r²SCAN+U predicts that Sn<sub>11</sub>Ni<sub>10</sub>K<sub>18</sub>O<sub>40</sub> (space group P1) has a volume of the conventional unit cell of 1063 Å³ and a number of atoms in the cell of 79. r²SCAN+rVV10 gives InGa2Se3 (space group Cm) a volume of the conventional unit cell of 628.1 Å³, a number of atoms in the cell of 24 and a volume per atom of 26.17 Å³. hybrid DFT (HSE06) gives AlCuRh<sub>2</sub> (space group P4/mmm) a volume of the conventional unit cell (4 atoms) of 51.61 Å³ and a volume per atom of 12.90 Å³. DFT (r2SCAN) predicts that MoTiC<sub>2</sub> (space group R-3m) has a volume of the conventional unit cell (hexagonal axes, Z = 3) of 122.0 Å³ and a volume per atom of 10.17 Å³. DFT (r2SCAN) predicts that Al<sub>5</sub>CrY (space group P4/mmm) has a volume of the conventional unit cell of 130.1 Å³ and a number of formula units Z of 1. DFT (PBE) predicts that MnNaF<sub>4</sub> (space group R-3) has a volume of the conventional unit cell (hexagonal axes) of 796.0 Å³ and a number of atoms in the cell of 54. DFT (PBEsol) gives Ag<sub>5</sub>Se (space group P-62m) a volume of the conventional unit cell (Z = 1) of 103.6 Å³ and a volume per atom of 17.27 Å³. DFT (PBE) gives orthorhombic palladium monosilicide a volume of the conventional unit cell (8 atoms) of 120.4 Å³ and a volume per atom of 15.05 Å³. DFT (r2SCAN) predicts that BaUNi2As2 (space group P-3m1) has a volume of the conventional unit cell of 125.6 Å³, a number of atoms in the cell of 6 and a volume per atom of 20.93 Å³. DFT (r2SCAN) gives sodium antimony disulfide (NaSbS<sub>2</sub>) (space group C2/m) a volume of the conventional unit cell (8 atoms) of 181.6 Å³. DFT (PBEsol) predicts that Si4CGe3 (space group Cm) has a volume of the conventional unit cell (16 atoms) of 289.6 Å³. r²SCAN+D3(BJ) gives Ba<sub>2</sub>SiF<sub>8</sub> (space group C2/m) a volume of the conventional unit cell of 360.2 Å³, a number of atoms in the cell of 22 and a volume per atom of 16.37 Å³. DFT (PBEsol) predicts that MgLiF<sub>3</sub> (space group R-3) has a volume of the conventional unit cell (hexagonal axes, Z = 6) of 307.5 Å³. PET-MAD-S 1.6 (machine-learned potential) gives Si<sub>2</sub>Bi<sub>2</sub>O (space group I4/mmm) a volume of the conventional unit cell of 305.2 Å³ and a number of formula units Z of 2. DFT (r2SCAN) gives AlBNP (space group Pmc21) a volume of the conventional unit cell (Z = 2) of 92.44 Å³. DFT (r2SCAN) predicts that Pd<sub>2</sub>CoTi<sub>3</sub>Ge<sub>3</sub> (space group Amm2) has a volume of the conventional unit cell (Z = 2) of 267.4 Å³. optB86b-vdW predicts that bismuth chloride (BiCl<sub>3</sub>) (space group Cmcm) has a volume of the conventional unit cell of 403.5 Å³ and a number of atoms in the cell of 16. DFT (r2SCAN) gives Sr3Au3Al2 (space group Cmcm) a volume of the conventional unit cell (Z = 4) of 825.3 Å³. DFT (r2SCAN) predicts that Pt<sub>3</sub>La<sub>2</sub>Si (space group P2<sub>1</sub>/m) has a volume of the conventional unit cell (12 atoms) of 258.2 Å³. vdW-DF-cx gives NaCl-type scandium monoselenide a volume of the conventional unit cell (8 atoms) of 159.2 Å³. SG4 predicts that RuNiW (space group Cmmm) has a volume of the conventional unit cell (Z = 4) of 158.1 Å³. rigid-ion Morse (force field) gives alpha-alumina (space group R-3c) a volume of the conventional unit cell (hexagonal axes, Z = 6) of 250.1 Å³. r²SCAN+U predicts that KCe2I6 (space group P-31m) has a volume of the conventional unit cell (9 atoms) of 449.3 Å³ and a volume per atom of 49.92 Å³. LAK gives ilmenite magnesium titanate a volume of the conventional unit cell (hexagonal axes) of 310.5 Å³ and a number of atoms in the cell of 30.